Calculations on orthorhombic bismuth tungstate (Pca21) with HSE06 yield a calculated band-gap energy of 3.36 eV.
Calculations on rock-salt HfC (Fm-3m) (-0.5% biaxial strain in the (110) plane) with PBEsol yield a density of states N(E) averaged over approximately E_F ± 0.2 eV of 0.145 states/eV per atom, a direction-averaged Drude plasma frequency of 3.523 eV, a direction-averaged ρλ of 27.09 10⁻¹⁶ Ω m², an E_strain of 1.065 meV/atom and an average in-plane stress (tensile positive) of -2.828 GPa.
With r²SCAN, we obtain for tetragonal Bi2Pd2Ca (P4/nmm) an enthalpy of formation of -0.54 eV atom⁻¹.
Calculations on hexagonal HgPb2Cl6 (P-62m) (start: r²SCAN) with G₀W₀@r2SCAN yield a lowest direct QP gap from one-shot GW starting from r2SCAN of 3.96 eV and a r2SCAN-based G0W0 direct–fundamental gap difference of 0.18 eV.
Calculations on tetragonal Co7Ta4Hf6 (I4/mmm) with r²SCAN yield a magnetic moment per atom of 0.00 Bohr magnetons per atom.
Calculations on L11 CuPt with PBEsol yield a mean Fermi velocity ⟨v_F⟩ of 7.469 10⁵ m/s, a direction-averaged Drude plasma frequency of 7.071 eV, an ab-plane unscreened plasma frequency of 7.897 eV, an unscreened plasma frequency along c of 5.028 eV, a direction-averaged ρλ of 8.081 10⁻¹⁶ Ω m² and a bulk resistivity × MFP, basal plane of 6.625 10⁻¹⁶ Ω m².
With r²SCAN, we obtain for monoclinic OsYO4 (P2/c) an atomic volume of 12.3 Å3/atom.
With a calculation of effective masses (r2SCAN on HSE06's structure, without spin-orbit coupling), we obtain for trigonal LaGeSbO6 (P312) an avg. m_h* of 3.50 m_e, a m*_DOS,e of 0.50 m_e, a m*_e along the lightest axis of 0.47 m_e, a heaviest principal electron mass of 0.60 m_e, a vertical energy gap from the conduction band edge to the next band up of 0.98 eV and a density of states effective mass of holes m_dh of 12.31 m_e.
Calculations on cubic Ni6CrAs (Fm-3m) with PBE yield an atomic volume of 11.4 Å3/atom.
With r²SCAN, we obtain for half-Heusler NiMnAs an epitaxial strain on MgAl2O4(001) (best simple symmetry-preserving lattice match) of 1.9 %.
With HSE06, we obtain for Cs3InF6 (Fm-3m) a calculated direct gap E_g^dir of 7.80 eV.
Calculations on cubic cadmium selenide (F-43m) (at 3 GPa) with PBE+SOC yield a calculated smallest direct gap of 0.579 eV. Measurements on CdSe (sphalerite, F-43m) at ambient pressure find a band gap of 1.7 eV (300 K, direct).
With r²SCAN, we obtain for tetragonal BiPbLiF8 (I-4) a density of 6.48 g cm⁻³, an E_hull (compound itself excluded from the hull) of 32 meV/atom and a cohesive energy E_c of 3.72 eV atom⁻¹.
Calculations on an atomically thin sheet of trigonal SiSSe (P3m1) (layer count 1) with r2SCAN+D3(BJ) yield a cleavage energy E_cl of 0.32 J m-2.
Calculations on tetragonal zinc antimonite (ZnSb2O4) (P42/mbc) with r2SCAN with independent particles and HSE06's gap, at long wavelengths yield a Δn(ω→0) in the IPA of 0.046 and an independent-particle refractive index in the long-wavelength limit of 2.10.
With r2SCAN+U+V (U and V by linear response), we obtain for monoclinic sodium manganese dioxide (NaMnO2) (C2/c) (element: Mn) a highest r2SCAN+U+V on-site magnetic moment of 3.43 Bohr magnetons.
With r2SCAN+rVV10, from the Fermi surface, we obtain for WReTe2 (Pm) an average plasma frequency of 1.76 eV.
Calculations on a (100)-oriented surface of orthorhombic Si2CN4 (Aea2) (t_film = 5.5 Å) with PBE yield a surface electron affinity χ of 2.87 eV.
Calculations on cubic MoV2Mg (Fm-3m) with r²SCAN yield a density of 5.92 g cm⁻³, a cohesive energy E_c of 4.01 eV atom⁻¹ and a N(E_F) of 0.10 per eV per atom.
Calculations on ZnO (F-43m) (-3% biaxial strain in the (111) plane, other dimensions held) with Tersoff (force field) yield an E_strain of 23.14 meV/atom and an average in-plane stress (tensile positive) of -11.14 GPa.
With r2SCAN+rVV10, we obtain for trigonal Ca2SBr2 (P-3m1) a magnetic moment per atom of 0.00 Bohr magnetons per atom.
Calculations on hexagonal ordered MoAs0.5P0.5 (P-6m2) (cell parameters taken from Ta2AsP) with PBEsol yield a phonon-limited basal-plane resistivity at 300 K of 21.06 μΩ·cm, a phonon contribution to the c-axis resistivity at 300 K of 13.88 μΩ·cm, an electron-phonon coupling strength λ of 0.329 and an electron mean free path at 300 K of 6.703 nm.
With r²SCAN, we obtain for RbSbTeO6 (Imma) a magnetic moment per atom of 0.00 Bohr magnetons per atom.
With HSE03, we obtain for Lu3InGaN5 (R3m) a calculated band-gap energy of 2.07 eV.